C12H8CdN2O4S [P-421m]
functional: r2SCAN+rVV10
hydrostatic bulk modulus: 30.9 GPa

tantalum(V) oxide [Pmmn]
functional: DFT-r2SCAN
hydrostatic bulk modulus: 214 GPa

Sr2Ni2AsP [P-6m2]
functional: DFT-r2SCAN
hydrostatic bulk modulus: 77.6 GPa

PrLuO3 [Pnma]
functional: DFT-r2SCAN
hydrostatic bulk modulus: 156 GPa

Zr9Mo4Fe [P63/mmc]
functional: DFT-r2SCAN
hydrostatic bulk modulus: 119 GPa

AgCdO2 [C2/m]
functional: DFT-r2SCAN
hydrostatic bulk modulus: 125 GPa

LaPd3Rh4O12 [Im-3]
functional: DFT-r2SCAN
hydrostatic bulk modulus: 237 GPa

Ce3CoAlS7 [P63]
functional: DFT-r2SCAN
hydrostatic bulk modulus: 54.1 GPa